r²SCAN gives La₅Ni₂As (Cc) a total magnetic moment of 0.00 μB/formula unit. GGA-PBE gives KFeTi₂O₆ (P4/mmm) (remark: another spin order may be lower) a net magnetic moment of 5.0 μB/formula unit. r²SCAN predicts that Mn2Rh3Sb (P-3m1) has a net magnetic moment of 9.99 μB/formula unit. LDA (VWN) predicts that VPtS₄ (P2/m) (remark: another spin order may be lower) has a total magnetic moment per formula unit of 1.07 μB. r²SCAN predicts that Hf₃ZrO₈ (P1) has a net moment per formula unit of 0.00 μB. r²SCAN gives BaIrO₂ (Cmcm) a total spin moment of 0.00 μB/formula unit. LDA predicts that Mn₂Pt₆Ni (Fmmm) (remark: not the ground state) has a total magnetic moment of 7.92 μB per formula unit. PBEsol+U predicts that FeInO₃ (R32) has a net magnetic moment per f.u. of 0.00 μB. r2SCAN+rVV10 gives K₂NaPuBr₆ (P2₁/c) a total spin moment of 5.0 μB/formula unit. PBEsol+SOC gives TiMnCoPt (Pmmm) a total magnetic moment of 3.38 μB/formula unit. HSEsol gives SrH2 (Fm-3m) a net moment of 0.00 μB/formula unit. r²SCAN predicts that AgCd4P11 (F-43m) has a total spin moment of 0.00 μB/formula unit.